With HSE06 hybrid DFT, we obtain for NbMo2Pt2Ga6 (Cm) a unit cell volume (Z = 2) of 340.3 Å³. Calculations on Ir3Fe3Ni (Cmcm) with r2SCAN meta-GGA (remark: not the ground state; doubtful) yield a unit cell volume (Z = 4) of 361.4 Å³. With SevenNet-0 (machine-learned potential), we obtain for Mg2CdZn3O6 (C2) a unit cell volume (Z = 2) of 313.6 Å³ and a volume per atom of 13.07 Å³. Calculations on TmCo3As3 (Pnma) with DFT (PBE) yield a unit cell volume (28 atoms) of 456.1 Å³ and a volume per atom of 16.29 Å³. Calculations on MgHgTe$_2$ (I$\bar{4}$2d, no. 122) with N12 yield a unit cell volume of 546.4 Å³ and a number of atoms in the cell of 16. Calculations on AlInSi2S6 (P312) with rev-vdW-DF2 yield a unit cell volume of 207.0 Å³ and a number of atoms in the cell of 10. With MS-PBEl, we obtain for Sc$_4$Bi$_2$PSe (P4/mmm, no. 123) a unit cell volume of 189.9 Å³ and a number of atoms in the cell of 8. With r2SCAN meta-GGA, we obtain for Zr$_3$Pb$_2$C$_2$ (R$\bar{3}$m, no. 166) a unit cell volume (hexagonal axes, 21 atoms) of 400.5 Å³. With HSEsol, we obtain for Sn$_2$P$_2$Se$_6$ (P2$_1$/c, no. 14) a unit cell volume of 504.4 Å³ and a number of atoms in the cell of 20. Calculations on SnTiSiGeO7 (P1) with DFT (PBEsol) yield a unit cell volume (11 atoms) of 133.9 Å³. Calculations on CaPtGe$_3$ (I4mm, no. 107) with r2SCAN meta-GGA yield a unit cell volume (Z = 2) of 198.0 Å³. Calculations on W$_4$Se$_3$Te$_5$ (Pm, no. 6) with optB88-vdW yield a unit cell volume of 304.5 Å³ and a number of formula units Z of 1.